Computed values

- TiP₂O₇ in P2₁, No. 4: r2SCAN+rVV10 volume of the unit cell 257.0 Å³, number of atoms in the cell 20, volume per atom 12.85 Å³
- RuTi in R3̄m, No. 166: AM05 cell volume V (hexagonal axes, Z = 3) 85.04 Å³
- KPbTa₂O₆ in Fm3̄m, No. 225: DFT (PBEsol) cell volume V 517.5 Å³, number of atoms in the cell 40
- LaMgGa in P63/mmc: DFT (r2SCAN) unit cell volume 155.7 Å³, number of formula units Z 2
- GaAl₂NP₂ in P3m1, No. 156: PET-OMat-S+D3(BJ) (machine-learned potential) unit-cell volume 100.7 Å³, number of formula units Z 1
- TiOsIrAl in F-43m: rSCAN volume of the unit cell 224.5 Å³, number of atoms in the cell 16, volume per atom 14.03 Å³
- NbPd₂ in Immm, No. 71: DFT (r2SCAN) unit cell volume 93.45 Å³, number of formula units Z 2
- YPdPb in P-62m: DFT (r2SCAN) unit cell volume 204.0 Å³, number of formula units Z 3
- orthorhombic perovskite LaGaO₃: DFT (PBEsol) unit cell volume (20 atoms) 234.8 Å³
- xenotime-type LuPO₄: DFT (PBEsol) unit cell volume (24 atoms) 274.8 Å³
- BaYCuTe₃ in Cmcm, No. 63: hybrid DFT (HSE06) volume of the unit cell 755.5 Å³, number of atoms in the cell 24
- Cd₂TeSe in P3m1, No. 156: r2SCAN+rVV10 cell volume V 125.8 Å³, number of formula units Z 1